First-principles data

monoclinic Si2C3 (C2/m, #12) (uniaxial strain ∥ [100]: +1%) was studied in GLLB-SC, where its theoretical smallest direct gap equals 2.204 eV.
Within AM05, orthorhombic Li2BaGeSe2S2 (Fmm2, #42) (same cell size and shape as Li2PbGeSe2S2) is found to have a theoretical smallest direct gap of 1.637 eV.
Within DD-r2SCANH, trigonal NaLiSnF6 (P312, #149) is found to have a theoretical smallest direct gap of 11.80 eV.
trigonal Ga2Al4As3Sb3 (P3m1, #156) was studied in CAM-B3LYP, where its theoretical smallest direct gap equals 2.992 eV and its median energy of the optical transitions equals 7.033 eV.